Computed values

At the r2SCAN+rVV10 level, olivine-type Mg₂SnSe₄ shows a volume of the conventional unit cell of 698.9 Å³, a number of formula units Z of 4 and a volume per atom of 24.96 Å³.
At the MACE-MPA-0 (machine-learned potential) level, ScTaGe₄ (F222) shows a volume of the conventional unit cell (Z = 4) of 404.8 Å³.
At the r²SCAN level, ilmenite AgSbO3 (R-3) shows a volume of the conventional unit cell (hexagonal axes) of 414.3 Å³ and a number of formula units Z of 6.
At the GGA-PBEsol level, Ti2Au3In3 (Amm2) shows a volume of the conventional unit cell of 292.6 Å³ and a number of formula units Z of 2.
At the GGA-PBEsol level, D019 Fe₃Ge (P6₃/mmc) shows a volume of the conventional unit cell (Z = 2) of 92.87 Å³.
According to r2SCAN+U+rVV10, Mn2Ti2F15 (P21) has a volume of the conventional unit cell (38 atoms) of 564.3 Å³ and a volume per atom of 14.85 Å³.
According to GGA-PBEsol, Mg₄IrRh₃ (R3̄m) has a volume of the conventional unit cell (hexagonal axes, 24 atoms) of 351.7 Å³.
At the r²SCAN level, EuCo₈P₅ (Pmmn) shows a volume of the conventional unit cell of 337.7 Å³, a number of formula units Z of 2 and a volume per atom of 12.06 Å³.
At the GFN1-xTB (tight binding) level, Ge₃Si₂C (Imm2) shows a volume of the conventional unit cell (Z = 2) of 228.5 Å³ and a volume per atom of 19.04 Å³.
According to PET-OMat-S (machine-learned potential), BAl₅N₅P (P3m1) has a volume of the conventional unit cell (Z = 1) of 131.3 Å³.
According to rev-vdW-DF2, ZrSiTe (P4/nmm) has a volume of the conventional unit cell of 130.6 Å³ and a number of atoms in the cell of 6.
According to HSE, HfSi₄C₃Ge₂ (Cm) has a volume of the conventional unit cell of 292.9 Å³, a number of formula units Z of 2 and a volume per atom of 14.64 Å³.
According to r²SCAN, wurtzite AlN has a volume of the conventional unit cell of 41.54 Å³, a number of formula units Z of 2 and a volume per atom of 10.38 Å³.
At the r²SCAN level, Ti₂PtGe₂ (C2/m) shows a volume of the conventional unit cell (Z = 4) of 324.0 Å³.
According to r²SCAN, Al₄PAs₂Sb (P4̄m2) has a volume of the conventional unit cell (8 atoms) of 190.2 Å³.
At the r²SCAN level, GaO(OH) (P2₁/c) shows a volume of the conventional unit cell (16 atoms) of 123.5 Å³.
According to r²SCAN, Zr₅Pb₄ (P6₃/mcm) has a volume of the conventional unit cell (Z = 2) of 420.3 Å³.
At the r²SCAN level, CaAl₂SiO₆ (P2₁/c) shows a volume of the conventional unit cell of 421.6 Å³, a number of formula units Z of 4 and a volume per atom of 10.54 Å³.
According to r²SCAN, vacancy-ordered double perovskite Cs₂SnCl₆ has a volume of the conventional unit cell of 1148 Å³ and a number of formula units Z of 4.
At the GGA-PBEsol level, CoCuGa₂ (Fm3̄m) shows a volume of the conventional unit cell of 195.0 Å³, a number of formula units Z of 4 and a volume per atom of 12.19 Å³.
At the PET-OMAD-S (machine-learned potential) level, Na₂CdBr₃Cl (Amm2) shows a volume of the conventional unit cell of 396.0 Å³ and a number of formula units Z of 2.
According to r2SCAN+rVV10, RbAsO₂ (Pbcm) has a volume of the conventional unit cell of 304.5 Å³ and a number of atoms in the cell of 16.
At the GGA-PBEsol level, InGa5P6 (Cm) shows a volume of the conventional unit cell of 502.0 Å³ and a number of formula units Z of 2.
At the GGA-PBEsol level, Mg₃CrO₆ (R3) shows a volume of the conventional unit cell (hexagonal axes, Z = 3) of 298.5 Å³ and a volume per atom of 9.949 Å³.